YbMn2Sb2 (ytterbium manganese antimonide) [P-3m1] | r2SCAN+rVV10 | states at the Fermi level per eV per atom of its element (Yb 5d): 0.12 | states at the Fermi level per eV per atom of its element (Yb 4f): 0.28 | states at the Fermi level per eV per atom of its element (Mn 3d): 0.11 | states at the Fermi level per eV per atom of its element (Sb 5s): 0.001 | states at the Fermi level per eV per atom of its element (Sb 5p): 0.028